Calculated properties

| crystal | symmetry | case | method | γ [mJ/(mol K²)] |
|---|---|---|---|---|
| RuCo2Si2 | #160 | on the lattice of Co2NiSi2 | PBEsol+DMFT | 18.705 |